trigonal Al2NP (P3m1, #156)
functional: PBE+D3
remark: doubtful: it includes the strain energy of another functional's geometry
formation energy: -0.70 eV/atom

tetragonal CoNiGa2 (P4/mmm, #123)
functional: r2SCAN meta-GGA
formation energy: -0.27 eV/atom

O3-NaTiO2
functional: DFT (PBE)
formation energy: -2.44 eV/atom

orthorhombic BaPdAs2 (Cmcm, #63)
functional: r2SCAN meta-GGA
formation energy: -0.93 eV/atom

KCu2Hg4 (P4/mmm)
functional: r2SCAN+rVV10
formation energy: 0.09 eV/atom

tetragonal NaZnGe (P4/nmm, #129)
functional: r2SCAN meta-GGA
formation energy: -0.13 eV/atom

Ba5Ca2Th2O11 (I4/mmm)
functional: r2SCAN meta-GGA
formation energy: -3.20 eV/atom

triclinic KMgNiF7 (P-1, #2)
functional: r2SCAN meta-GGA
formation energy: -2.64 eV/atom

trigonal Mg2MnPI3 (P3m1, #156)
functional: r2SCAN+rVV10
formation energy: -1.00 eV/atom

rhombohedral RbLaS2 (R-3m, #166)
functional: HSE06 hybrid DFT
formation energy: -2.09 eV/atom

trigonal Cs3Sn2Br9 (P-3m1, #164)
functional: r2SCAN+rVV10
formation energy: -1.41 eV/atom

monoclinic Rb4PdC16Cl6 (Cm, #8)
functional: r2SCAN meta-GGA
formation energy: -0.72 eV/atom

cubic LiCaP (F-43m, #216)
functional: LAK
formation energy: -0.91 eV/atom

tetragonal RaPd2As2 (P4/mmm, #123)
functional: r2SCAN meta-GGA
formation energy: -0.79 eV/atom

orthorhombic CsMgPo3 (Cmcm, #63)
functional: r2SCAN+rVV10
formation energy: -0.52 eV/atom

orthorhombic LiSi2N3 (Cmc2_1, #36)
functional: HSE06 hybrid DFT
formation energy: -1.23 eV/atom

trigonal W3Mo2Se6Cl6 (P31m, #157)
functional: r2SCAN+rVV10
formation energy: -0.87 eV/atom

rhombohedral Rb4AuF5 (R-3m, #166)
functional: r2SCAN meta-GGA
formation energy: -2.45 eV/atom

Ba2SrO3 (Immm)
functional: r2SCAN+rVV10
formation energy: -2.88 eV/atom

trigonal MoW2O9 (P-3m1, #164)
functional: r2SCAN meta-GGA
remark: doubtful: it includes the strain energy of another functional's geometry
formation energy: -2.15 eV/atom

monoclinic YAlTaNbO8 (P2, #3)
functional: MACE-MPA-0 (machine-learned potential)
formation energy: -3.11 eV/atom

cubic Hf4ReCu3 (Im-3m, #229)
functional: DFT (PBE)
formation energy: -0.19 eV/atom

trigonal NbMnSb2 (P-3m1, #164)
functional: r2SCAN+rVV10
formation energy: -0.21 eV/atom

galena (PbS) (Fm-3m)
functional: DFT (PBEsol)
formation energy: -0.56 eV/atom
observed: formation enthalpy -100.4 kJ/mol (298 K)

monoclinic CrVF5 (C2/c, #15)
functional: r2SCAN+U
formation energy: -2.97 eV/atom

tetragonal RaMn2ThO6 (P4/mmm, #123)
functional: r2SCAN+U
formation energy: -2.85 eV/atom

monoclinic ordered In0.5Al1.5Te3 (Cm, #8)
functional: r2SCAN meta-GGA
formation energy: -0.51 eV/atom

trigonal LiTaWO6 (P312, #149)
functional: r2SCAN meta-GGA
formation energy: -2.55 eV/atom

Nb3ZrN4 (P-6m2)
functional: DFT-LDA
remark: doubtful: it includes the strain energy of another functional's geometry
formation energy: -1.91 eV/atom

tetragonal Nb8AsSe (P4/nmm, #129)
functional: r2SCAN meta-GGA
formation energy: -0.32 eV/atom

CsCuZrTeSe2 (Cmcm)
functional: r2SCAN+rVV10
formation energy: -1.20 eV/atom

monoclinic CoMn3O4 (Pm, #6)
functional: r2SCAN+U
formation energy: -1.78 eV/atom